Computed values

r2SCAN run on B6 Cu1 Si1 (Cmce) finished: net magnetic moment = 0.00 μB/formula unit
r2SCAN run on double perovskite Sr₂AlTaO₆ (Fm-3m) finished: magnetic moment = 0.00 μB per formula unit